Formula  Symmetry  Method  Energy above hull [meV/atom]  Cohesive energy [eV/atom]  States at Fermi level [per eV per atom]  Unenhanced Sommerfeld coefficient [mJ/(mol K²)]  Density [g/cm³]  Formation energy with spin-orbit coupling [eV/atom]
ordered Mg0.25Zn0.75Pt  I4/mmm  r²SCAN  0.0  4.32  0.21  1.00  14.39  -0.678